Computed values

α-AlLi5O4 by DD-r²SCANH => excess of the least direct gap over the band gap by DD-r2SCANH 0.02 eV
Hg3O12SrTi4 (Im-3, cubic) by DD-r²SCANH with spin-orbit coupling => excess of the least direct gap over the band gap by DD-r2SCANH 0.00 eV
Sc2GeO5 (Amm2) by DD-r²SCANH with spin-orbit coupling => excess of the least direct gap over the band gap by DD-r2SCANH 0.00 eV
Ca2O6SbY (R-3, rhombohedral) by DD-r²SCANH with spin-orbit coupling => excess of the least direct gap over the band gap by DD-r2SCANH 0.29 eV